Calculated properties

## LaRuIn$_4$ (Pmma)
r²SCAN results
mean interband ε″ (800–2500 nm): 26

## LaNb$_4$O$_6$ (P4/mmm)
r²SCAN results
remark: has imaginary modes; may be too low, without LO-TO splitting
maximum phonon frequency: 679 cm^-1

## YScSe$_3$ (Pnma), T/K = 300
r²SCAN results
median MFP of heat-carrying phonons: 8.2 nm
median velocity of the phonons responsible for heat conduction: 1.8 km/s
κ-weighted median phonon relaxation time: 4.9 ps

## Cu(IO3)2 (P21)
r2SCAN+U results
MFP above which phonons contribute half of κ$_L$ at room temperature from the Boltzmann transport equation with r²SCAN+U: 14.6 nm
Γ$_{4ph}$/Γ$_{total}$ of heat-carrying phonons at room temperature (r2SCAN+U, BTE): 13.5 %
proportion of r2SCAN+U κ$_{lat}$ remaining with grain-boundary scattering in 50 nm grains at room temperature: 75.6 %

## BaTi$_6$O$_{12}$ (C2/m)
r2SCAN+U results
m*$_h$,b: 3.2 m_e
hole effective mass m$_h$* at 16° from [100]: 17 m_e
effective mass of holes at 16° to the ab-plane normal: 28 m_e

## Ba2SrSn2Sb4 (C2/m)
r2SCAN+rVV10 results
principal EFG component V$_{zz}$ at the Ba site: 2.86 ×10²¹ V/m²
barium electric field gradient (EFG) asymmetry parameter: 0.93
Ba quadrupolar coupling magnitude: 16.3 MHz
Ba NQR frequency ν$_{NQR}$ (highest line): 9.27 MHz
principal EFG component V$_{zz}$ at the Sr site: 1.65 ×10²¹ V/m²
strontium electric field gradient (EFG) asymmetry parameter: 0.98

## TaGa (Cmmm)
r²SCAN results
V/N: 16.4 Å³/atom

## La2Pt5Cu5 (Pmmm)
r²SCAN results
remark: metallic, and in good metals electrons carry most of the heat
B/G ratio: 2.41
speed of sound (longitudinal): 4.37 km/s
transverse wave speed c$_T$: 2.26 km/s
mean acoustic wave velocity: 2.53 km/s
Θ$_D$: 293 K
amorphous limit of the lattice thermal conductivity: 0.75 W/mK